Computed values

| Formula | Space group | Case | Theory | Remark | Result |
|---|---|---|---|---|---|
| Y2Rh3PdIn2 | P3m1 | neutral In-on-Y antisite (next to 6 In, 3 Pd and 5 Rh), 32-atom cell | PBEsol | - | density of states within about 0.4 eV of the Fermi level 0.613 states/eV per atom |
| CrB-type NiB | - | - | r2SCAN | - | rms displacement along one axis at 298 K (Ni) 0.064 Å; rms displacement along one axis at 298 K (B) 0.067 Å |
| AcCaPH2 | Cmcm | - | r2SCAN | - | volume 18.9 Å³/atom |
| Fe3MnSi8 | P4/mmm | - | r2SCAN | - | log moment slope with log volume 3.21; hydrostatic bulk modulus 191 GPa |
| Tb3FeGaS7 | P63 | at 300 K | r2SCAN | - | lattice thermal conductivity within one 100 nm grain (a) 0.60 W/(m K); lattice thermal conductivity within one 100 nm grain (b) 0.60 W/(m K); lattice thermal conductivity within one 100 nm grain (c) 0.91 W/(m K) |
| CdCsP3O9 | Pnma | cesium-on-cadmium antisite | r²SCAN with HSE06 band edges | further charges may be stable | transition level above valence band (0/-1) 1.85 eV; transition level below conduction band (0/-1) 4.57 eV |
| delta-CdI2O6 | - | - | HSE06 | - | calculated least direct gap 4.79 eV; calculated band gap with spin-orbit coupling 4.59 eV; calculated least direct gap with spin-orbit coupling 4.72 eV |
| PbSn2In3Sb3 | R3 | - | PBEsol | - | density of states within about 0.4 eV of the Fermi level 0.395 states/eV per atom; shear modulus (Hill average) 18.40 GPa; Young's modulus (Hill average) 48.22 GPa; highest zone-centre vibration of the computed cell 132.1 cm⁻¹; energy of mixing from InSnSb and InPbSb in the P3m1 structure 2.406 meV/atom; Poisson's ratio (Hill average) 0.310 |
| RuZnLaRaO6 | Cm | - | r²SCAN shifted to the HSE06 gap | - | calculated onset above band gap 0.10 eV; onset of direct absorption at 10 per μm 2.94 eV; direct absorption at 589 nm 0.00 per μm; efficiency of an ideal solar cell 0.5 μm thick by direct absorption 8.9 % |
| Ba2GeSb4S10 | P42/mbc | substitutional europium impurity at the antimony site, 8h site at (0.04, 0.84, 0) | r²SCAN+rVV10 with HSE06 band edges | - | transition level above valence band (0/-1) 0.71 eV; transition level below conduction band (0/-1) 1.15 eV |
| Al3TiC3 | P63/mmc | - | r2SCAN | - | density 3.58 g/cm³; energy above competing phases 58 meV/atom; cohesive energy 5.84 eV/atom; states at Fermi level 0.20 per eV per atom |
| SrSb2F12 | P-1 | - | r²SCAN+rVV10 shifted to the HSE06 gap | - | refractive index at 589 nm (at 42° from b) 1.49; refractive index at 589 nm (at 23° from a) 1.50; refractive index at 589 nm (at 28° from c) 1.51 |
| RhAsO4 | I41md | holes in the valence band | r²SCAN+SOC | The undoped crystal's own electrons and holes change the coefficient by 10 μV/K or more up to 10¹⁹ per cm³ at 300 K, up to 10²⁰ at 600 K and up to 10²¹ at 900 K, and the second set's often at heavier doping and lower temperature too. Those values, of which some even have their sign reversed, hang on the gap, and on giving electrons and holes the same relaxation time. r2SCAN usually makes a gap too narrow. HSE06 gives these bands a gap of 1.50 eV | Seebeck coefficient at 900 K (doping 1e+18 per cm³) -164 μV/K; Seebeck coefficient at 900 K (doping 1e+19 per cm³) -161 μV/K; Seebeck coefficient at 900 K (doping 1e+20 per cm³) -87 μV/K; Seebeck coefficient at 900 K (doping 1e+21 per cm³) 203 μV/K |
| double perovskite InOsCa2O6 | - | - | r²SCAN+rVV10 | not the ground state | largest spin moment on one atom 1.625 μB |
| Ba4PtIn | P21/m | - | r2SCAN | - | field gradient Vzz (In) -6.18 ×10²¹ V/m²; field gradient's asymmetry (In) 0.26; quadrupole coupling size (In) 115 MHz; highest NQR line (In) 19.1 MHz |
| FeTi | Pm-3m | - | r²SCAN+SOC | The undoped crystal's own electrons and holes change the coefficient by 10 μV/K or more up to 10²¹ per cm³ at 300 K, up to 10²¹ at 600 K and up to 10²¹ at 900 K, and the second set's often at heavier doping and lower temperature too. Those values hang on the overlap, and on giving electrons and holes the same relaxation time. HSE06 gives these bands no gap | undoped Seebeck coefficient with scattering by density of states (300 K) 6 μV/K; undoped Seebeck coefficient with scattering by density of states (600 K) 11 μV/K; undoped Seebeck coefficient with scattering by density of states (900 K) 18 μV/K |
| AlZnON | Pmc21 | - | HSE06 | - | calculated least direct gap 3.91 eV |
| PdAcTeO6 | P-31c | - | r2SCAN | - | mean Bader basin volume (Pd) 12.9 Å³; mean Bader basin volume (Ac) 22.8 Å³; mean Bader basin volume (Te) 8.6 Å³; mean Bader basin volume (O) 14.6 Å³ |
| TiFeTe | F-43m | 300 K | r2SCAN | - | median free path (heat carriers) 66 nm; median speed (heat carriers) 3.1 km/s; median lifetime (heat carriers) 17 ps |
| Ti8GeSi7 | P-1 | 600 K | r2SCAN | metallic, and in good metals electrons carry most of the heat; the lattice part leaves out scattering by electrons, so may be too high | lattice thermal conductivity within one 100 nm grain (a) 5.4 W/(m K); lattice thermal conductivity within one 100 nm grain (b) 5.2 W/(m K); lattice thermal conductivity within one 100 nm grain (c) 5.8 W/(m K) |
| KAlN4H8 | C2221 | - | r²SCAN+SOC | - | r2SCAN gap with the coupling 3.48 eV |
| Mn3Sn | P63/mmc | at 2 GPa | HSE12s | - | net magnetic moment 2.86 μB/atom |
| Zn4Gd8Ba5O21 | I4/m | - | r2SCAN | - | vibrational free energy (50 K) 48 meV/atom; vibrational free energy (100 K) 45 meV/atom; vibrational free energy (200 K) 32 meV/atom; vibrational free energy (298 K) 9 meV/atom; vibrational free energy (600 K) -100 meV/atom; vibrational free energy (1000 K) -302 meV/atom |
| NiSrP | P63/mmc | - | r2SCAN | - | plasma frequency 4.36 eV; rms Fermi velocity 4.51 ×10⁵ m/s; resistivity times mean free path 14.2 ×10⁻¹⁶ Ω m²; lowest plasma frequency 0.85 eV; highest plasma frequency 5.31 eV; resistivity times mean free path along best axis 9.72 ×10⁻¹⁶ Ω m² |